Simulation summary

Crystal	Space group	System	Method	Remark	Mean atomic volume [Å³ per atom]
Y4Ag3Al	P4/mmm	-	DFT-r2SCAN	-	24
NaAlTe2	I-42d	-	HSE06+D3	-	31
InTeSe	P21/c	-	r2SCAN+rVV10	-	31
Ca2MoO5	C2	-	r2SCANh	-	15
AgBe2AlS4	Pc	-	r2SCANh	-	18
Zr4BN3	Pm-3m	-	r2SCAN+SOC	-	13
InBr2F	C2/m	-	r2SCAN+rVV10	-	28
AgCrHfS4	Cm	-	DFT-r2SCAN	-	20
CdTl4P4S	R3m	at 1.5 GPa	DFT-HSE06	-	26
Ti6CSb	R-3	-	HISS	-	16
ScLaSi2	Amm2	-	DFT (LDA)	-	21
CdCoCu4O6	Pmm2	-	SevenNet-l3i5 (machine-learned potential)	not the ground state	11